DFT results

| Formula | Space group | Functional | Result |
|---|---|---|---|
| NbVGa2 | P4/mmm | r2SCAN | resistivity times mean free path along worst axis 20.3 ×10⁻¹⁶ Ω m² |
| MgMnTi(PO4)3 | Cc | HSE06 | electronic permittivity 3.20; refractive index 1.79; birefringence 0.039; reflectance below the gap 0.080; electronic polarisability 21.8 Å³ per formula unit |
| Sr<sub>2</sub>MgCl<sub>6</sub> | P2<sub>1</sub>/c, No. 14 | r2SCAN+rVV10 | electron density of states mass 0.39 m_e; effective density of conduction states at 300 K 6.1e+18 per cm³; distance to the next conduction band 0.63 eV; hole mass 2.5 m_e; hole density of states mass 2.8 m_e; effective density of valence states at 300 K 1.2e+20 per cm³ |
| CaLaPTe | R3m | r2SCAN+rVV10 | elastic constant (C11) 102 GPa; elastic constant (C12) 30.4 GPa; elastic constant (C13) 36.6 GPa; elastic constant (C33) 87.5 GPa; elastic constant (C44) 41.1 GPa; elastic constant (C14) 11.2 GPa |
| Cd3SnTe4 | I-42m | LDA | calculated band gap 0.55 eV |
| Ba<sub>4</sub>PtSeBr<sub>2</sub> | P2/m, No. 10 | r2SCAN+rVV10 | resistivity times mean free path along worst axis 234 ×10⁻¹⁶ Ω m²; spin polarisation of current 32 % |
| Tl<sub>2</sub>TiCl<sub>6</sub> | Fm-3m, No. 225 | r2SCAN+rVV10 | mean Bader charge (Tl) 0.81 e; mean Bader charge (Ti) 2.11 e; mean Bader charge (Cl) -0.62 e |
| Pd<sub>2</sub>AuZn<sub>3</sub> | P4/mmm, No. 123 | r2SCAN | permittivity at 633 nm (ε1) -12; permittivity at 633 nm (ε2) 5.3 |